DFT results

ordered Mg0.8Zn0.2S [R3m], temperature: 300, grain: 20, mass of: Zn, mass: 24.3
functional: Boltzmann equation in r2SCAN+rVV10, with Zn's mass set to 24.3
orientationally averaged lattice thermal conductivity κ_lat with boundary scattering in 20 nm grains and the mass of one element changed (r²SCAN-BTE, T = 300 K): 7.79 W/m-K